First-principles data

[DFT-PBE] HfZrGe2O8 (Cmm2): volume of the unit cell = 272.1 Å³, number of formula units Z = 2, volume per atom = 11.34 Å³
[DFT (LDA)] cubic antiperovskite Mg3NSb: volume of the unit cell = 78.93 Å³, number of formula units Z = 1
[DFT-r2SCAN] Be2InSi2N5 (Pna21): volume of the unit cell (Z = 4) = 383.2 Å³
[AM05] ScRhZn3Cd (R3m, No. 160): volume of the unit cell (hexagonal axes, 18 atoms) = 276.8 Å³, volume per atom = 15.38 Å³
[r2SCAN-L] MgO: volume of the unit cell (8 atoms) = 73.76 Å³
[DFT (LDA)] GaAlTeS (P3m1): volume of the unit cell = 99.75 Å³, number of atoms in the cell = 4
[GFN1-xTB (tight binding)] 2H-WSe2 (P6_3/mmc, No. 194): volume of the unit cell (6 atoms) = 113.1 Å³
[HSE06+D3(BJ)] ordered ZrS0.5SeTe0.5 (Pm, No. 6): volume of the unit cell (6 atoms) = 147.8 Å³